CsCaIrH6 (F-43m, cubic) by hybrid DFT (HSE06) -> electron effective mass 0.92 m_e
Pd5Ag3 (Fmmm) by DFT (r2SCAN) -> elastic constant (C11) 237 GPa, elastic constant (C12) 130 GPa, elastic constant (C13) 87.9 GPa, elastic constant (C22) 191 GPa, elastic constant (C23) 128 GPa, elastic constant (C33) 238 GPa
YZr2Zn3 (P4/mmm, tetragonal) by DFT (r2SCAN) -> shear modulus 44.8 GPa, Young's modulus 116 GPa, Poisson ratio 0.30, density 6.60 g/cm³, hydrostatic bulk modulus 94.4 GPa, universal anisotropy index 1.1
RbNiPaS3 (Cmcm, orthorhombic) by r2SCAN shifted to the HSE06 gap -> refractive index at 589 nm (along a) 3.61, refractive index at 589 nm (along b) 2.66, refractive index at 589 nm (along c) 4.11